Calculations on PdPt5Sb2 (Pbam) with r2SCAN yield a permittivity at 633 nm (ε1) of 5.3 and a permittivity at 633 nm (ε2) of 31.
Calculations on tetragonal bismuth copper selenide BiCu₃Se₄ (I-42m) with PBEsol + SOC yield a plasma energy of 2.5 eV, a root mean square Fermi speed of 0.31 ×10⁶ m/s, a states of both spins at Fermi level of 0.58 per eV per atom, an electron phonon coupling lambda of 0.49, a transport electron phonon coupling of 0.49 and a phonon energy below which half of the transport coupling lies of 6.9 meV.
With r²SCAN+rVV10, we obtain for monoclinic copper palladium fluoride Cu₂PdF₈ (C2/m) an electron mass within layers of 5.0 m_e, an electron density of states mass of 5.9 m_e, an effective density of conduction states at 300 K of 3.6e+20 per cm³, a distance to the next conduction band of its spin of 0.07 eV, a hole density of states mass of 34 m_e and an effective density of valence states at 300 K of 4.9e+21 per cm³.
With SevenNet-0 (machine-learned potential), we obtain for orthorhombic palladium cobalt nickel silicide Pd₂Co₂Ni₂Si₃ (Amm2) an elastic Debye temperature of 369.9 K.
With r2SCAN, we obtain for orthorhombic La-Ag-Zn compound La₂Ag₃Zn₂ (Cmcm) a field gradient Vzz (Zn) of -3.14 ×10²¹ V/m², a field gradient's asymmetry (Zn) of 0.59, a quadrupole coupling size (Zn) of 9.25 MHz and a highest NQR line (Zn) of 2.62 MHz.
With HSE06, we obtain for monoclinic scandium silver fluoride ScAgF₄ (P2₁/c) a calculated band gap of 4.30 eV.
Calculations on monoclinic C₁₄H₁₂CoF₂O₆ (P2₁/c) with r²SCAN+rVV10 yield a volume of 9.7 Å³/atom.
Calculations on monoclinic NaTl₃Cu₄Te₂O₁₂ (C2/m) with r2SCAN yield a rms displacement at 298 K (Na, a) of 0.113 Å, a rms displacement at 298 K (Na, b) of 0.147 Å, a rms displacement at 298 K (Na, c) of 0.111 Å, a rms displacement at 298 K (Tl, a) of 0.175 Å, a rms displacement at 298 K (Tl, b) of 0.211 Å and a rms displacement at 298 K (Tl, c) of 0.186 Å.
With r²SCAN+DMFT at 600 K with a fixed double counting, paramagnetic, we obtain for Zr4NbTe4 (I4/m) a paramagnet's gap by DMFT of 0.0 eV, a mass enhancement by DMFT of 1.01, an electronic heat capacity coefficient γ by DMFT, per formula unit of 9.5 mJ/(mol K²), an instantaneous local moment by DMFT of 1.599 μB and a lasting local moment by DMFT of 0.03 μB.
Calculations on Zr3O3N2 (Cmcm) with r²SCAN shifted to the HSE06 gap yield an onset of direct absorption at 1 per μm of 4.22 eV, a calculated onset above band gap of 0.14 eV, an onset of direct absorption at 10 per μm of 4.40 eV, a direct absorption at 589 nm of 0.00 per μm and an efficiency of an ideal solar cell 0.5 μm thick by direct absorption of 0.0 %.
With r²SCAN+rVV10 shifted to the HSE06 gap, we obtain for triclinic C₁₁H₁₆N₆O₆ (P-1) a refractive index at 589 nm (at 18° from a) of 1.48, a refractive index at 589 nm (at 18° from b) of 1.85 and a refractive index at 589 nm (at 8° from c) of 1.92.
Calculations on the (11-20) rhombohedral Ca-Ag-Zn-Ga compound Ca₄Ag₂ZnGa surface (R-3m) (5.1 Å film) with MACE-MPA-0 (machine-learned potential) yield a surface energy of 0.52 J/m2.
Calculations on Cu2O (Cmcm) with r²SCAN shifted to the HSE06 gap yield a calculated onset above band gap of 0.51 eV, an onset of direct absorption at 10 per μm of 3.30 eV, a direct absorption at 589 nm of 0.00 per μm and an efficiency of an ideal solar cell 0.5 μm thick by direct absorption of 10.0 %.
Calculations on 2H-Ge (+2.4% biaxial strain in the (11-20) plane, other dimensions held) with optB88-vdW yield a lowest optical phonon at the zone centre (negative if imaginary) of 52.47 cm⁻¹.
Calculations on the (110) tetragonal Fe₃B surface (I-4) with RPBE (remark: on (110), next to B and Fe) yield a barrier to splitting gaseous N2 in RPBE of 1.46 eV, a transition-state energy for splitting N2 in RPBE of 1.46 eV and an energy of N2's fragments side by side in RPBE of -0.30 eV.
With r2SCAN, we obtain for rhombohedral La-Rh-Pd-Al compound LaRhPd₂Al₄ (R-3m) a mean Bader basin volume (La) of 25.4 Å³, a mean Bader basin volume (Rh) of 22.8 Å³, a mean Bader basin volume (Pd) of 26.6 Å³ and a mean Bader basin volume (Al) of 10.7 Å³.
Calculations on orthorhombic Ti-W-Re compound TiWRe (Cmcm) with r2SCAN yield a resistivity times mean free path along worst axis of 19.4 ×10⁻¹⁶ Ω m².
Calculations on Tl2AlCr2Se6 (C2/m) with r2SCAN yield a net magnetic moment of 0.50 μB/atom.
With r2SCAN, we obtain for YNbRh2Sb2 (Pmn21) a refractive indices for light polarised (along a) of 4.089, a refractive indices for light polarised (along b) of 4.073 and a refractive indices for light polarised (along c) of 4.109.
With r²SCAN+rVV10, we obtain for monoclinic K₃Tb₂SbTe₆ (C2/m) a distance to the next valence band of 0.11 eV.
Calculations on FrTlMnCl4 (P21/m) with r²SCAN+U+rVV10 yield an electron mass (along a) of 0.59 m_e, an electron mass (along b) of 0.62 m_e and an electron mass (normal to the ab plane) of 30 m_e.
With r²SCAN+U, we obtain for SrMn3(PO4)3 (Imma) a Neel temperature of 36 K, a mean field temperature of 66 K, a Curie Weiss temperature of 38 K, a magnon bandwidth of 15 meV, a fastest magnon speed of 0.73 km/s and a slowest magnon speed of 0.33 km/s.
With r²SCAN + SOC, we obtain for n-type conduction in rhombohedral bismuth zinc zirconium oxide Bi₂ZnZrO₆ (R3) a highest power factor over relaxation time (300 K) of 9.8 ×10¹⁰ W/(m K² s), a highest power factor over relaxation time (600 K) of 22 ×10¹⁰ W/(m K² s) and a highest power factor over relaxation time (900 K) of 30 ×10¹⁰ W/(m K² s).
Calculations on BaTeSe (C2) with HSE06 yield a calculated least direct gap of 1.34 eV, a calculated band gap with spin-orbit coupling of 1.13 eV and a calculated least direct gap with spin-orbit coupling of 1.24 eV.